Computed values

Ca2Pd3Si5 [Ibam, No. 72] by r2SCAN meta-GGA => C11 181 GPa, C12 98.6 GPa, C13 73.0 GPa, C22 153 GPa, C23 94.3 GPa, C33 159 GPa